Q: What does r²SCAN give for intermetallic CuPdSn (#139)?
A: The volume of the unit cell is 199.4 Å³ and the number of atoms in the cell is 12.

Task: estimate the rVV10 result for SnHg$_3$Se$_2$Te$_2$ (#6).
Answer: volume of the unit cell (8 atoms) 226.5 Å³

Task: estimate the PET-OMat-S (machine-learned potential) result for AlBi2FeO6 (R3).
Answer: volume of the unit cell (hexagonal axes) 364.2 Å³, number of atoms in the cell 30 and volume per atom 12.14 Å³

Q: What does TPSS give for CaZrAs$_2$ (calcium zirconium arsenide) (#166)?
A: The unit cell volume (hexagonal axes, Z = 3) is 277.2 Å³.

Task: estimate the HSE06 result for LaSn2 (I41/amd).
Answer: volume of the unit cell (Z = 4) 368.7 Å³

Task: estimate the r²SCAN result for Mg2SSe (I-42d).
Answer: volume of the conventional unit cell (16 atoms) 388.9 Å³

Q: What does HSE06 give for BaAg$_2$SiS$_2$Te$_2$ (#5)?
A: The conventional cell volume (Z = 2) is 449.2 Å³ and the volume per atom is 28.07 Å³.

Task: estimate the r²SCAN+rVV10 result for KGeF3 (R3m).
Answer: unit cell volume (hexagonal axes, Z = 3) 273.4 Å³

Task: estimate the MS1 result for Cu$_3$AsTe$_2$Se$_2$ (#5).
Answer: unit cell volume 377.4 Å³ and number of formula units Z 2

Q: What does r²SCAN give for Lu2TaNbSe8 (C2)?
A: The unit cell volume (24 atoms) is 581.1 Å³ and the volume per atom is 24.21 Å³.

Q: What does MACE-MPA-0 (machine-learned potential) give for Mn$_2$Ni$_2$N (manganese nickel nitride) (#65)?
A: The volume of the unit cell is 109.8 Å³, the number of formula units Z is 2 and the volume per atom is 10.98 Å³.

Q: What does PBEsol give for Cu5Hg2Al (Fmmm)?
A: The cell volume (32 atoms) is 446.7 Å³.